DFT results

Within DFT (PBEsol), AuCu3-type ScPd3 is found to have a cell volume V of 61.35 Å³, a number of formula units Z of 1 and a volume per atom of 15.34 Å³. Within rVV10, C3H5ClN2O (space group P2_1/c) is found to have a cell volume V of 494.5 Å³, a number of atoms in the cell of 48 and a volume per atom of 10.30 Å³. WO3 (space group Cc) was studied in r²SCAN+U, where its cell volume V (Z = 8) equals 540.2 Å³. Within DFT (PBEsol), HgAl4As4S (space group R3m) is found to have a cell volume V (hexagonal axes, 30 atoms) of 699.4 Å³. MoF5 (space group C2/m) was studied in r²SCAN+D3 (remark: D3 may have made this false), where its cell volume V (48 atoms) equals 660.5 Å³. Ta3TiCu3 (space group P-6m2) was studied in r2SCAN meta-GGA, where its cell volume V (Z = 1) equals 105.1 Å³. Within DFT-LDA, Mn3Si (space group Pm-3n) (remark: doubtful) is found to have a cell volume V of 82.85 Å³ and a number of atoms in the cell of 8. ZrPo (space group P6_3/mmc) was studied in WC, where its cell volume V (4 atoms) equals 104.4 Å³.